DFT results

Q: What does r2SCAN+U give for Li2V(PO4)F2 (Pnma) (element: Li)?
A: The average binding energy per Li atom is 4.33 eV, the average voltage for full Li extraction is 4.33 V, the volume expansion on Li insertion, relative to the empty host is 1.7 %, the energy above competing phases after complete Li removal is 91 meV atom⁻¹ and the gravimetric energy density as a cathode for Li-ion batteries is 1172 Wh/kg.